First-principles data

## trigonal NbMo₃CN₃ (P3m1, #156)
SevenNet-l3i5 (machine-learned potential) results
cell volume (8 atoms): 84.50 Å³
volume per atom: 10.56 Å³

## tetragonal Ti₂HfZn (I4/mmm, #139)
PET-OMat-S (machine-learned potential) results
volume of the unit cell: 140.7 Å³
number of formula units Z: 2
volume per atom: 17.59 Å³

## hexagonal HfN (P-6m2, #187)
DFT-LDA results
unit cell volume (Z = 1): 22.91 Å³

## monoclinic Mg₃Cd₃S₄Se₂ (Cm, #8)
GGA-PBEsol results
volume of the conventional unit cell: 469.5 Å³
number of atoms in the cell: 24

## tetragonal K₂AuBr₄ (P4/mmm, #123)
MS-PBEl results
cell volume: 266.3 Å³
number of atoms in the cell: 7

## cubic LaC₂ (Fm-3m, #225)
DFT-LDA results
cell volume (Z = 4): 200.2 Å³
volume per atom: 16.68 Å³

## HgBO2 (P-1)
r2SCAN+rVV10 results
unit cell volume (Z = 4): 225.9 Å³

## orthorhombic SnGe₃ (Pmn2₁, #31)
HSE results
unit cell volume: 206.1 Å³
number of formula units Z: 2